DFT results

Q: What does r²SCAN+rVV10 give for In3PSe2S (space group Cm)?
A: The total spin moment is 0.00 μB/formula unit.

Task: estimate the HSE result for MgB2O4 (space group I-4).
Answer: magnetic moment 0.00 μB/formula unit

Q: What does r²SCAN+rVV10 give for Y2CuGe (space group Amm2)?
A: The net moment per formula unit is 0.00 μB.

Task: estimate the r²SCAN result for CaPtGa (space group Pnma).
Answer: magnetic moment per formula unit 0.00 μB

Task: estimate the GGA-PBE result for Tb2Ti2O5S2 (space group I4/mmm) (remark: 4f moments left out).
Answer: net magnetic moment 0.00 μB per formula unit

Task: estimate the HSEsol result for NaLiGa2Te4 (space group I-4).
Answer: net magnetic moment 0.00 μB/formula unit

Task: estimate the r²SCAN result for In2CrS4 (space group Imma) (remark: the magnetic order is undecided).
Answer: magnetic moment 0.00 μB/formula unit

Q: What does HSEsol give for Mg2BeP2 (space group P21/c)?
A: The total magnetic moment per formula unit is 0.00 μB.

Q: What does r²SCAN give for ZrSi2O6 (space group C2/c)?
A: The total spin moment per formula unit is 0.00 μB.

Q: What does GGA-PBE give for Ir5Cd2ZnB2 (space group P4/mbm)?
A: The magnetic moment is 0.00 μB per formula unit.

Task: estimate the r²SCAN+rVV10 result for KAgF2 (space group P4/mmm).
Answer: magnetic moment 0.00 μB per formula unit

Q: What does r²SCAN give for Fe2VAl (space group F-43m)?
A: The total spin moment is 3.18 μB per formula unit.

Q: What does rev-vdW-DF2 give for PbGeBr6 (space group R-3)?
A: The total magnetic moment is 0.00 μB per formula unit.

Q: What does GGA-PBE give for TaMoCo4 (space group F-43m)?
A: The total magnetic moment is 1.61 μB per formula unit.

Q: What does r²SCAN+D4 give for HfZrCl6 (space group P-31m)?
A: The net moment per formula unit is 0.00 μB.

Task: estimate the r²SCAN+rVV10 result for CuReCl4 (space group P63/mmc).
Answer: net moment per formula unit 0.00 μB

Q: What does r²SCAN give for RhIr2Sn3 (space group Amm2)?
A: The net moment is 0.00 μB/formula unit.

Q: What does GGA-PBE give for Co2NiAg (space group Pmm2) (remark: another spin order may be lower)?
A: The total magnetic moment per formula unit is 3.96 μB.

Q: What does r²SCAN give for EuAl2S4 (space group Cccm)?
A: The magnetic moment per formula unit is 7.0 μB.

Q: What does r²SCAN+U give for VOF (space group Pmn21)?
A: The total magnetic moment is 2.00 μB/formula unit.

Task: estimate the GGA-PBE result for YF2 (space group Fm-3m).
Answer: total spin moment 0.86 μB/formula unit

Task: estimate the r²SCAN result for BaRu2SiAs (space group I4mm).
Answer: net magnetic moment 0.00 μB per formula unit

Q: What does r²SCAN+D4 give for CdI2-type ZrTe2?
A: The net magnetic moment is 0.00 μB per formula unit.

Task: estimate the GGA-PBEsol result for Fe11Si (space group Cmmm).
Answer: net magnetic moment 23.09 μB per formula unit